Q: What does r2SCAN give for the Mössbauer signal from 189Os nuclei in Lu2OsPd [P4/mmm, no. 123]?
A: The Os IS (vs. 189Ir source) is -0.80 mm/s.